First-principles data

Compound & Space group & Functional & Result \\
\hline
Ni$_3$IrTe$_8$ & C2/m, No. 12 & r2SCAN+rVV10 & theoretical band gap 0.0 eV \\
WCoP & Pnma & r2SCAN & mean Bader charge (W) 0.90 e; mean Bader charge (Co) -0.05 e; mean Bader charge (P) -0.86 e \\
Mg2Pt5ZnB2 & P4/mbm & r2SCAN & width of hyperbolic range 0.00 eV; mean interband ε2 from 800 to 2500 nm 37 \\
Ba$_8$Rh$_3$RuO$_{16}$ & I4/mmm, No. 139 & r2SCAN & Curie Weiss temperature 103 K \\